{"formula": "CdFeRh₄Al₂", "sg": "P4/mmm", "xc": "r²SCAN+SOC", "density of states within about 0.2 eV of the Fermi energy [states/eV per atom]": 0.187, "maximum site-projected spin moment [μ_B]": 3.407, "maximum magnitude of the site-projected orbital moment [μ_B]": 0.050}
{"formula": "Co₃Ni", "sg": "P6̄m2", "case": "+1% biaxial strain in the (0001) plane, other dimensions held", "xc": "rSCAN", "density of states within about 0.2 eV of the Fermi energy [states/eV per atom]": 0.782, "mean Fermi velocity ⟨vF⟩ [10⁵ m/s]": 3.640, "electron spin polarization in an energy window around EF [%]": -67.29, "maximum site-projected spin moment [μ_B]": 1.826, "E(ε) − E(0) [meV atom⁻¹]": 3.522, "⟨σ∥⟩ (tension positive) [GPa]": 5.194}
{"formula": "Fe₅SiAs", "sg": "P4/mmm", "xc": "LDA (VWN)", "density of states within about 0.2 eV of the Fermi energy [states/eV per atom]": 1.282, "electron spin polarization in an energy window around EF [%]": -53.73, "maximum site-projected spin moment [μ_B]": 2.212}
{"formula": "CaCuSn(101̄0) surface", "sg": "P6̄2m", "case": "19.1 Å film", "xc": "r²SCAN+D3(BJ)", "density of states within about 0.2 eV of the Fermi energy [states/eV per atom]": 0.459}
{"formula": "LaHg₃Al", "sg": "I4mm", "xc": "rMS-RPBEl", "density of states within about 0.2 eV of the Fermi energy [states/eV per atom]": 0.406}
{"formula": "TaMoRh8", "sg": "Cmmm", "case": "+2% biaxial strain in the (001) plane", "xc": "DFT-PBEsol", "density of states within about 0.2 eV of the Fermi energy [states/eV per atom]": 1.143, "E(ε) − E(0) [meV atom⁻¹]": 12.54, "⟨σ∥⟩ (tension positive) [GPa]": 6.865}
{"formula": "vanadium(IV) telluride", "sg": "P3̄m1", "xc": "rVV10", "density of states within about 0.2 eV of the Fermi energy [states/eV per atom]": 0.878, "mean Fermi velocity ⟨vF⟩ [10⁵ m/s]": 1.849, "electron spin polarization in an energy window around EF [%]": 73.74, "maximum site-projected spin moment [μ_B]": 1.359}
{"formula": "WMoC", "sg": "P-3m1", "xc": "DFT-HSE06", "density of states within about 0.2 eV of the Fermi energy [states/eV per atom]": 0.339}
{"formula": "ScZr₄N₅", "case": "film, in (110) orientation,, about 10 Å thick ({210} on the underlying cubic axes)", "xc": "DFT-PBEsol", "density of states within about 0.2 eV of the Fermi energy [states/eV per atom]": 0.347}
{"formula": "Ta₂CuRuNi₂Ga₂", "sg": "C222", "xc": "SG4", "density of states within about 0.2 eV of the Fermi energy [states/eV per atom]": 0.504}
{"formula": "rocksalt indium(II) selenide", "sg": "Fm3̄m", "case": "+0.75% biaxial strain in the (001) plane", "xc": "TPSS", "density of states within about 0.2 eV of the Fermi energy [states/eV per atom]": 0.509, "mean Fermi velocity ⟨vF⟩ [10⁵ m/s]": 8.142}
{"formula": "Zn₃FeS₄", "sg": "I4̄2m", "xc": "DFT-r2SCAN", "density of states within about 0.2 eV of the Fermi energy [states/eV per atom]": 0.556, "electron spin polarization in an energy window around EF [%]": -100, "maximum site-projected spin moment [μ_B]": 3.423}
{"formula": "Cd4SnS3Se2", "sg": "Imm2", "xc": "DFT-r2SCAN", "density of states within about 0.2 eV of the Fermi energy [states/eV per atom]": 0.111, "G_Hill [GPa]": 32.32, "Hill-averaged Young's modulus [GPa]": 84.12, "Hill-averaged Poisson ratio": 0.302, "speed of sound (longitudinal, polycrystalline) [km/s]": 4.290, "transverse acoustic velocity vT in polycrystalline form [km/s]": 2.287}
{"formula": "V₆WFe", "sg": "Amm2", "xc": "DFT-r2SCAN", "density of states within about 0.2 eV of the Fermi energy [states/eV per atom]": 1.066}
{"formula": "TaTcIrGa", "sg": "P4₂/mmc", "xc": "mBEEF", "density of states within about 0.2 eV of the Fermi energy [states/eV per atom]": 0.117}
{"formula": "RhAsO₄", "sg": "Cmmm", "case": "on the lattice of RhSbO4", "xc": "DFT-PBEsol", "density of states within about 0.2 eV of the Fermi energy [states/eV per atom]": 0.410, "orientationally averaged unscreened plasma frequency [eV]": 2.320, "mean ρ0 × λ over crystal directions [10⁻¹⁶ Ω m²]": 23.24}